DFT results

compound; space group; functional; result
MoPd₃; #25; PET-OMAD-S (machine-learned potential); "unit cell volume 58.23 Å³; number of atoms in the cell 4; volume per atom 14.56 Å³"
ZnRhCrO₄; #95; PBE+U; "volume of the conventional unit cell 311.1 Å³; number of formula units Z 4"
Nb3Al2C; P4132; MACE-MPA-0 (machine-learned potential); "unit cell volume (Z = 4) 362.2 Å³; volume per atom 15.09 Å³"
Ti₂Ta₂AlC₃ MAX phase; -; r²SCAN; "unit cell volume 200.3 Å³; number of formula units Z 2"
Ca₃Ag₂Ga₄; #12; r²SCAN; unit cell volume (18 atoms) 391.0 Å³
In₄AlGaAs₄Sb₂; #1; r²SCAN; volume of the conventional unit cell (Z = 1) 341.9 Å³
AgMg₂InTe₄; #111; HSEsol; "unit cell volume 263.4 Å³; number of atoms in the cell 8"
Heusler Ni₂VGa; -; r2SCAN0; "volume of the conventional unit cell 201.3 Å³; number of formula units Z 4"
GeSSe; P3m1; DFT-LDA; unit cell volume (3 atoms) 60.09 Å³
NbV₇C₈; #156; GGA-PBEsol; "cell volume (16 atoms) 158.9 Å³; volume per atom 9.934 Å³"
RbYHgS₃; #63; r2SCAN+rVV10; volume of the conventional unit cell (24 atoms) 637.9 Å³
Rh2Si; Pnma; PET-MAD (a learned potential that was trained on r2SCAN), at its own relaxed structure and not DFT's; "cell volume 157.8 Å³; number of formula units Z 4"